Computed values

monoclinic AgGaP2S6 (C2), electron transport by r²SCAN + spin-orbit coupling -> thermoelectric power at 600 K and a carrier density of 1e+18 cm⁻³ -485 uV/K, thermoelectric power at 600 K and a carrier density of 1e+19 cm⁻³ -292 uV/K, thermoelectric power at 600 K and a carrier density of 1e+20 cm⁻³ -139 uV/K, thermoelectric power at 600 K and a carrier density of 1e+21 cm⁻³ -82 uV/K
orthorhombic BaCaPb (Pnma), electron transport by HSE06 + spin-orbit coupling -> thermoelectric power at 600 K and a carrier density of 1e+18 cm⁻³ -224 uV/K, thermoelectric power at 600 K and a carrier density of 1e+19 cm⁻³ -261 uV/K, thermoelectric power at 600 K and a carrier density of 1e+20 cm⁻³ -117 uV/K, thermoelectric power at 600 K and a carrier density of 1e+21 cm⁻³ -75 uV/K
cubic Mg6TiO8 (Fm-3m), p-type carriers by r²SCAN + spin-orbit coupling -> thermoelectric power at 600 K and a carrier density of 1e+18 cm⁻³ 855 uV/K, thermoelectric power at 600 K and a carrier density of 1e+19 cm⁻³ 657 uV/K, thermoelectric power at 600 K and a carrier density of 1e+20 cm⁻³ 458 uV/K, thermoelectric power at 600 K and a carrier density of 1e+21 cm⁻³ 260 uV/K
CuInZrSe2S (Cmcm), electrons by HSE06 + spin-orbit coupling -> thermoelectric power at 600 K and a carrier density of 1e+18 cm⁻³ -651 uV/K, thermoelectric power at 600 K and a carrier density of 1e+19 cm⁻³ -455 uV/K, thermoelectric power at 600 K and a carrier density of 1e+20 cm⁻³ -264 uV/K, thermoelectric power at 600 K and a carrier density of 1e+21 cm⁻³ -80 uV/K
cubic BiRhS (P213), electron transport by r²SCAN + spin-orbit coupling (remark: The undoped crystal's own electrons and holes change the coefficient by 10 μV/K or more up to 10¹⁹ per cm³ at 600 K and up to 10²⁰ at 900 K, and the second set's often at heavier doping and lower temperature too. Those values, of which some even have their sign reversed, hang on the gap, and on giving electrons and holes the same relaxation time. r2SCAN usually makes a gap too narrow. HSE06 gives these bands a gap of 0.74 eV) -> thermoelectric power at 600 K and a carrier density of 1e+18 cm⁻³ 116 uV/K, thermoelectric power at 600 K and a carrier density of 1e+19 cm⁻³ -344 uV/K, thermoelectric power at 600 K and a carrier density of 1e+20 cm⁻³ -352 uV/K, thermoelectric power at 600 K and a carrier density of 1e+21 cm⁻³ -168 uV/K
CaAl2Se4 (Cccm), holes by HSE06 + spin-orbit coupling -> thermoelectric power at 600 K and a carrier density of 1e+18 cm⁻³ 672 uV/K, thermoelectric power at 600 K and a carrier density of 1e+19 cm⁻³ 474 uV/K, thermoelectric power at 600 K and a carrier density of 1e+20 cm⁻³ 281 uV/K, thermoelectric power at 600 K and a carrier density of 1e+21 cm⁻³ 112 uV/K
HfSnO4 (I41md), electrons by HSE06 + spin-orbit coupling -> thermoelectric power at 600 K and a carrier density of 1e+18 cm⁻³ -448 uV/K, thermoelectric power at 600 K and a carrier density of 1e+19 cm⁻³ -255 uV/K, thermoelectric power at 600 K and a carrier density of 1e+20 cm⁻³ -94 uV/K
cubic hafnium oxide (Fm-3m), p-type carriers by HSE06 + spin-orbit coupling -> thermoelectric power at 600 K and a carrier density of 1e+18 cm⁻³ 715 uV/K, thermoelectric power at 600 K and a carrier density of 1e+19 cm⁻³ 517 uV/K, thermoelectric power at 600 K and a carrier density of 1e+20 cm⁻³ 321 uV/K, thermoelectric power at 600 K and a carrier density of 1e+21 cm⁻³ 144 uV/K
rhombohedral Nb2Ru3Ge2 (R3m), electron transport by HSE06 + spin-orbit coupling -> thermoelectric power at 600 K and a carrier density of 1e+18 cm⁻³ -528 uV/K, thermoelectric power at 600 K and a carrier density of 1e+19 cm⁻³ -338 uV/K, thermoelectric power at 600 K and a carrier density of 1e+20 cm⁻³ -156 uV/K, thermoelectric power at 600 K and a carrier density of 1e+21 cm⁻³ -44 uV/K
tetragonal B2CS (I-42d), electron transport by HSE06 + spin-orbit coupling -> thermoelectric power at 600 K and a carrier density of 1e+18 cm⁻³ -554 uV/K, thermoelectric power at 600 K and a carrier density of 1e+19 cm⁻³ -358 uV/K, thermoelectric power at 600 K and a carrier density of 1e+20 cm⁻³ -178 uV/K, thermoelectric power at 600 K and a carrier density of 1e+21 cm⁻³ -52 uV/K
tetragonal silver sulfate (Ag2SO4) (I-42m), p-type carriers by r²SCAN + spin-orbit coupling -> thermoelectric power at 600 K and a carrier density of 1e+18 cm⁻³ 607 uV/K, thermoelectric power at 600 K and a carrier density of 1e+19 cm⁻³ 409 uV/K, thermoelectric power at 600 K and a carrier density of 1e+20 cm⁻³ 219 uV/K, thermoelectric power at 600 K and a carrier density of 1e+21 cm⁻³ 75 uV/K
rhombohedral scandium oxide (Sc2O3) (R-3c), p-type carriers by r²SCAN + spin-orbit coupling (remark: The holes are so heavy that they may hop rather than move in bands, which the calculation assumes) -> thermoelectric power at 600 K and a carrier density of 1e+18 cm⁻³ 898 uV/K, thermoelectric power at 600 K and a carrier density of 1e+19 cm⁻³ 699 uV/K, thermoelectric power at 600 K and a carrier density of 1e+20 cm⁻³ 501 uV/K, thermoelectric power at 600 K and a carrier density of 1e+21 cm⁻³ 304 uV/K